Simulation summary

Within DFT-PBEsol, La2Pd2GeAs (#187) is found to have a unit cell volume (Z = 1) of 132.0 Å³. LiH (Fm-3m) was studied in PBE0, where its conventional cell volume equals 63.60 Å³, its number of formula units Z equals 4 and its volume per atom equals 7.950 Å³. Cu6InSn (#225) was studied in DFT-r2SCAN, where its cell volume V equals 444.4 Å³, its number of formula units Z equals 4 and its volume per atom equals 13.89 Å³. simple cubic Sb was studied in DFT-r2SCAN, where its volume of the unit cell equals 29.62 Å³ and its number of atoms in the cell equals 1. Within r2SCAN+rVV10, Bi3Te2Se (#164) is found to have a cell volume (Z = 2) of 400.1 Å³. Pt2NiCuAl4 (#99) was studied in DFT-PBEsol, where its cell volume equals 106.4 Å³ and its number of formula units Z equals 1. Within r2SCAN+U, Cs2TlUI8 (P-1) is found to have a unit cell volume of 629.2 Å³ and a number of atoms in the cell of 12. Within DFT-PBEsol, MgTiS3 (#148) is found to have a unit cell volume (hexagonal axes, Z = 6) of 560.8 Å³.